Calculated properties

According to r2SCAN+rVV10, C16H28CuN4O14 (P-1) has an EFG V_zz (Cu) of -12.7 ×10²¹ V/m², an asymmetry parameter of the electric field gradient at Cu of 0.06, a Cu quadrupolar coupling constant C_Q (absolute value) of 67.5 MHz and a highest-frequency Cu NQR line of 33.8 MHz.